DFT results

r2SCAN predicts that Os-189 Moessbauer spectrometry of GeOsS in No. 31 has an average isomer shift relative to a ¹⁸⁹Ir source of 0.76 mm/s.
r²SCAN+rVV10 predicts that Cs2KTbCl6 in Fm-3m (remark: 4f levels left out) has a computed Eg^dir of 5.80 eV.
r2SCAN gives La3Ni4In7 in No. 12 a bare Drude plasma energy of 2.96 eV, a smallest principal Drude plasma energy ħω_p of 2.23 eV, a lowest-energy plasmon of 12.25 eV, a LSPR quality factor −ε′/ε″ (λ = 633 nm) of 0.33, a total solar absorptance of an opaque surface of 39 % and a daylight transmittance of a 10 nm film of 28 %.
r²SCAN+rVV10 gives amorphous Si76B24 oxynitride with 5% N (remark: a learned potential made the glass) a phonon heat capacity Cv(100 K) in the harmonic approximation of 0.265 J/g·K, a phonon heat capacity Cv(150 K) in the harmonic approximation of 0.416 J/g·K, a phonon heat capacity Cv(200 K) in the harmonic approximation of 0.546 J/g·K, a phonon heat capacity Cv(250 K) in the harmonic approximation of 0.659 J/g·K, a phonon heat capacity Cv(300 K) in the harmonic approximation of 0.755 J/g·K and a phonon heat capacity Cv(400 K) in the harmonic approximation of 0.906 J/g·K.
r2SCAN predicts that CaMgAu5 in No. 119 has a single-crystal elastic constant C11 of 136 GPa, a single-crystal elastic constant C12 of 95.8 GPa, a single-crystal elastic constant C13 of 70.4 GPa, a single-crystal elastic constant C33 of 175 GPa, a single-crystal elastic constant C44 of 17.4 GPa and a single-crystal elastic constant C66 of 28.1 GPa.
HSE06 gives BaMnPtO6(11-20) surface in No. 149 (10.2 Å film) a largest local magnetic moment (spin contribution) of 2.678 μB.
r²SCAN+DMFT at 600 K with a fixed double counting, paramagnetic predicts that NbFeB in No. 189 has a DMFT spectral gap in the paramagnetic state of 0.0 eV, a maximum root-mean-square z component of the instantaneous local moment in DMFT of 1.75 μB and a largest long-time local moment (z component, paramagnetic DMFT) of 0.43 μB.
r²SCAN + spin-orbit coupling predicts that MgNb2Rh3Bi3 in Cc has a VB spin splitting of 15 meV, a spin-splitting parameter α of the valence band of 0.16 eV Å, a spin-orbit-induced spin splitting in the conduction band of 0.00 meV and a linear spin-splitting coefficient of the conduction band of 0.11 eV Å.
r²SCAN+rVV10 predicts that Sr2SiTe2S2 in No. 11 has a Si–S nearest-neighbor distance of 2.13 Å, a Si–Te nearest-neighbor distance of 2.49 Å and a Sr–S nearest-neighbor distance of 3.04 Å.
r²SCAN+U shifted to the HSE06 gap predicts that C16H12N4O22Rb2U in No. 2 has a real part of the refractive index at 589 nm with the electric field 25° off the a axis of 1.57, an index of refraction at 589 nm along a principal axis tilted 23° from b of 1.73 and a refractive index at 20° from [001] at a wavelength of 589 nm of 1.80.
r²SCAN+rVV10 predicts that ordered KI0.25Cl0.75 in No. 65 has a splitting of the top two valence bands of 0.26 eV.
r²SCAN+rVV10 gives BaCa2SnBr8 in No. 10 a Ba 5p PDOS per atom integrated over occupied states of 6.0, an occupied Ba 5p band centre relative to the VBM of -11.99 eV, a Sn 5s PDOS per atom integrated over occupied states of 2.0, an occupied Sn 5s band centre relative to the VBM of -4.83 eV, a Sn 5p PDOS per atom integrated over occupied states of 1.4 and a Br 4p PDOS per atom integrated over occupied states of 5.7.
r2SCAN predicts that DyBi2O4Cl in No. 123 has a magnitude of the O quadrupole coupling constant of 4.05 MHz and a maximum oxygen nuclear quadrupole resonance (NQR) frequency of 1.08 MHz.
HSE06 gives Sr2ScAs2 in Ibam a computed energy band gap of 0.1 eV.
r2SCAN gives VFeF6 in R-3 (-2% biaxial strain in the (0001) plane) (remark: doubtful) a mean in-plane stress (negative in compression) of -0.684 GPa.
DD-RSH-CAM predicts that a Va_O center in double perovskite barium indium tantalate (remark: further charges may be stable) has a (+1/+2) CTL above the VBM of 3.76 eV, a (+1/+2) CTL below the CBM of 3.39 eV, a (0/+1) CTL above the VBM of 3.87 eV, a (0/+1) CTL below the CBM of 3.29 eV, a (−1/0) CTL above the VBM of 5.81 eV and a (−1/0) CTL below the CBM of 1.35 eV.
r2SCAN gives SrFe6Sb in No. 12 a cell volume per atom of 18 A^3/atom.
r2SCAN predicts that Y3Mg3PtGa2 in No. 189 has a PDOS(EF) of yttrium 4d orbitals per eV per atom of Y of 0.89, a PDOS(EF) of platinum 5d orbitals per eV per atom of Pt of 0.14, a PDOS(EF) of gallium 4s orbitals per eV per atom of Ga of 0.011 and a PDOS(EF) of gallium 4p orbitals per eV per atom of Ga of 0.52.
r2SCAN predicts that Ca6GaN5 in No. 193 (at 300 K) has a heat-carrier mean free path (median) of 10 nm, a median velocity of the phonons responsible for heat conduction of 3.8 km/s and a thermal-conductivity-weighted median phonon lifetime of 2.5 ps.
RPBE predicts that tetragonal diiron boride(111) surface has a surface energy γ of 2.5 J m-2.
r2SCAN gives Ce2CdO2Se2 in No. 137 a spin splitting between the valence band edges of 2.08 eV and a width of the fully spin-polarized energy window above the CBM of 0.36 eV.
r²SCAN+rVV10 predicts that NaBa2CeSe4 in No. 10 has an electron effective mass mn* (density of states) of 0.49 m0, an effective density of states at the conduction band edge at 300 K of 8.5e+18 cm^-3, an energy difference from the first conduction band to the next with the same spin of 0.47 eV, an energy separation to the opposite-spin conduction band minimum of 0.10 eV, a m*_DOS,h of 18 m0 and a valence band effective density of states Nv at 300 K of 2e+21 cm^-3.
r2SCAN predicts that Nb2Se(001) surface in No. 12 (Nb-terminated, with Se beneath) has an azimuthally averaged tensile surface stress of -0.9 N/m.
HSE06 predicts that Pd2N2F3 in C2/m has a computed energy band gap of 0.8 eV.
HSEsol predicts that SrHg3Ti4O12 in No. 204 has a net magnetic moment μ of 0.0 μ_B/atom.
r²SCAN with HSE06 band edges gives a N_O center in Bi3InO6 in No. 148 (site 18f at 0.06 0.2 0.39) (remark: further charges may be stable) a (+1/+3) CTL above the VBM of 0.93 eV, a (+1/+3) CTL below the CBM of 2.46 eV, a (−1/+1) CTL above the VBM of 0.94 eV and a (−1/+1) CTL below the CBM of 2.45 eV.
r2SCAN predicts that ZrFe4As2 in P42/mnm has a magnetic polarization J of 1.16 T and a DOS spin polarization at EF of -52 %.
HSE06 gives B27 titanium monosilicide (-0.8% biaxial strain in the (100) plane) a cell volume per atom of 14 A^3/atom.
r²SCAN+rVV10 gives Na3AlBr6 in No. 36 a splitting of the top two valence bands of 0.05 eV.
PBEsol predicts that Fe4Pt6CoNi in No. 123 (1 + 1 superlattice) has a density of states within about 0.4 eV of the Fermi energy of 1.021 states/eV per atom, a spin polarization near the Fermi level of -32.29 % and a largest local magnetic moment (spin contribution) of 2.880 μB.
r2SCAN predicts that Ca3AgC in No. 2 has a single-crystal elastic constant C45 of -2.1 GPa, a single-crystal elastic constant C46 of -3.5 GPa and a single-crystal elastic constant C56 of -5.0 GPa.
r2SCAN predicts that Y3InAl3 in No. 12 has an average Bader volume of Y of 18.7 Å³, an average Bader volume of In of 32.2 Å³ and an average Bader volume of Al of 27.7 Å³.